CuBiSF2 (Cmcm) by PBEsol => cell volume V 346.0 Å³, number of formula units Z 4, volume per atom 17.30 Å³
monoclinic MgZn7O8 (Pm) by PBE => cell volume V 198.0 Å³, number of formula units Z 1
B-type scandium oxide (C2/m) by MACE-MPA-0 (machine-learned potential) => cell volume V 341.2 Å³, number of formula units Z 6
cubic CaSc2S4 (Fd-3m) by r²SCAN => cell volume V (56 atoms) 1337 Å³